First-principles data

Task: estimate the r2SCAN result for Bi4Zr7 (#12).
Answer: average volume per atom 24.3 Å3/atom

Task: estimate the r2SCAN result for Pd5Ru (#12).
Answer: average volume per atom 14.7 Å3/atom